Calculated properties

When orthorhombic perovskite iron(II) titanate is calculated with PBEsol+U (remark: not the ground state), the net magnetic moment is 4.0 μB/formula unit.
When Ba3RhSe5 in P-1 is calculated with DFT (r2SCAN), the magnetic moment per formula unit is 0.00 μB.
We ran r2SCAN+rVV10 on CaAg2InCl8 in P2/m and found that its magnetic moment is 0.00 μB per formula unit.
We ran DFT (r2SCAN) on Hf2TiN4 in R-3m and found that its net magnetic moment per formula unit is 0.00 μB.
When nickel(III) oxide in Pbcn is calculated with DFT (PBE), the net magnetic moment per formula unit is 0.00 μB.
When Lu6PtGe2Si7 in Pm is calculated with DFT (r2SCAN), the net moment is 0.00 μB per formula unit.
We ran r2SCAN+rVV10 on Y3RuSb6 in Pmmn and found that its total magnetic moment is 0.00 μB/formula unit.
When LaGaGe2 in P-3m1 is calculated with DFT (r2SCAN), the net magnetic moment is 0.00 μB per formula unit.
When Er211 in Pnma is calculated with revPBE (remark: in its own antiferromagnetic order; 4f moments left out), the net magnetic moment per formula unit is 0.00 μB.
We ran rev-vdW-DF2 on gamma-nickel orthosilicate (remark: in its own antiferromagnetic order) and found that its total magnetic moment per formula unit is 0.00 μB.
When TiNb2C3 in Immm is calculated with DFT (r2SCAN), the total magnetic moment is 0.00 μB per formula unit.
We ran optB86b-vdW on tin monoxide in R-3 and found that its net moment is 0.00 μB per formula unit.
When EuInBS3 in C2/m is calculated with r2SCAN+rVV10 (remark: the magnetic order is undecided), the total magnetic moment is 7.00 μB per formula unit.
We ran DFT (PBEsol) on CoNi3 in P-6m2 and found that its total spin moment is 3.53 μB per formula unit.
We ran DFT (r2SCAN) on LiAl2TaO6 in R3 and found that its net magnetic moment is 0.00 μB/formula unit.
When VTaO4 in Cmmm is calculated with DFT (PBE) (remark: other calculations of this phase find no net moment), the net moment per formula unit is 1.99 μB.